First-principles data

1. Pd2Ge2S4TeSe (space group Cm): mBEEF (remark: doubtful: it includes the strain energy of another functional's geometry) formation energy -0.4 eV/atom
2. Mg2NiSi2 (magnesium nickel silicide) (space group C2/m): r2SCAN meta-GGA mean Bader basin volume (Mg) 6.1 Å³, mean Bader basin volume (Ni) 17.8 Å³, mean Bader basin volume (Si) 24.4 Å³
3. In2Te2Se (space group Cc): r²SCAN+rVV10 (remark: without LO-TO splitting) highest zone-center phonon frequency 223 cm-1
4. ordered Mg0.25Zn0.75CO3 (space group R-3), for T = 300 K: r2SCAN meta-GGA lattice thermal conductivity within one 100 nm grain (a) 3.9 W/(m K), lattice thermal conductivity within one 100 nm grain (b) 3.9 W/(m K), lattice thermal conductivity within one 100 nm grain (c) 3.4 W/(m K)
5. intermetallic Ca2Bi (space group I4/mmm), for T = 300 K: r²SCAN+rVV10 median free path (heat carriers) 36 nm, median speed (heat carriers) 2.2 km/s, median lifetime (heat carriers) 17 ps
6. LiBiNiF6 (lithium bismuth nickel fluoride) (space group P42nm): r²SCAN+U distance to the next valence band of its spin 0.00 eV
7. ZnAl2S4 (space group R-3m): r²SCAN+D3(BJ) formation energy -1.2 eV/atom
8. Ag2GeSe2S (space group Cmc21), Ni_i: the study of a defect in HSE06 (with r²SCAN+rVV10's lattice and size correction) defect's donor level by HSE06, below the conduction-band bottom 0.32 eV, defect's deepest level by HSE06, from the nearer band edge 0.32 eV
9. MgNi4O5(O2)2 (space group P2/c): r²SCAN+U electron density of states mass 2.5 m_e, effective density of conduction states at 300 K 9.8e+19 per cm³, distance to the next conduction band of its spin 0.00 eV, distance to the conduction bottom of the other spin 0.46 eV, hole mass 1.0 m_e, hole density of states mass 1.3 m_e
10. TeSe2 (space group R-3m), Li_i, defect formation energy minimized over growth conditions: r²SCAN+rVV10 with HSE06 band edges formation energy with Fermi level at valence band top (charge +1) -0.06 eV, formation energy with Fermi level at valence band top (charge 0) 0.35 eV
11. intermetallic V2Mo3Ru (space group I41/amd): r2SCAN meta-GGA quadrupole coupling size (Ru) 33.3 MHz, highest NQR line (Ru) 10.0 MHz
12. ordered Mg0.5Cd0.5Te (space group Pm): r²SCAN+rVV10 nearest neighbours (Mg–Te) 2.77 Å, nearest neighbours (Cd–Te) 2.80 Å
13. BaSi4O9 (space group P-6c2): r2SCAN meta-GGA strongest infrared line 998 cm-1, strongest infrared line's intensity 2399 km/mol, total infrared intensity 11383 km/mol, highest polar longitudinal frequency 1139 cm-1
14. zinc-blende BeSe (space group F-43m), -1% biaxial strain parallel to (111): WC hole mass (harmonic mean over directions) 0.354 m_e, energy relative to the unstrained cell 2.029 meV/atom, mean in-plane stress, positive in tension -1.982 GPa
15. intermetallic CoIr5 (space group Amm2): r²SCAN with spin–orbit coupling magnetic anisotropy constant 2.62 MJ/m³, magnetic anisotropy energy 1.4 meV per magnetic atom
16. zinc-blende InAs (space group F-43m), In vacancy: r²SCAN+rVV10 with HSE06 band edges transition level above valence band (+1/0) 0.42 eV, transition level below conduction band (+1/0) 0.00 eV
17. trigonal KLiSO4: r2SCAN meta-GGA formation energy -2.1 eV/atom
18. MgHg2STe2 (space group Cm), at 0.5 GPa: RS-DDH calculated smallest direct gap 0.800 eV
19. GaN with an a-Sr0.8Mg0.2O overlayer: r²SCAN with hybrid band edges (remark: a learned potential made the glass) hole barrier 0.226 eV
20. Gd2O2(CN2) (space group P-3m1): r2SCAN meta-GGA volume 15 Å³/atom
21. Cu3In7 (space group Im-3m), (110) surface: r2SCAN meta-GGA surface energy 0.6 J/m2
22. Ba3Ce2UN6 (barium cerium uranium nitride) (space group C2/m): r2SCAN meta-GGA sizes of spin moments (with spin-orbit coupling, Ce) 0.17 μB, sizes of spin moments (with spin-orbit coupling, U) 0.58 μB, net spin moment (with spin-orbit coupling) 1.28 μB per formula unit
23. cubic Ag2O: r2SCAN meta-GGA calculated least direct gap 0.24 eV; vs experiment: band gap 1.2 eV
24. Sc2AsTe (space group P63/mmc): r2SCAN meta-GGA mean interband ε2 from 800 to 2500 nm 7.0